Computed values

orthorhombic NaCd2GaSe2S2 in Fmm2, no. 42 by HSE06 hybrid DFT (remark: doubtful: it includes the strain energy of another functional's geometry) → energy relative to the composition-weighted average of NaCd2GaS4 and NaCd2GaSe4 in their I-42m forms 4.776 meV per atom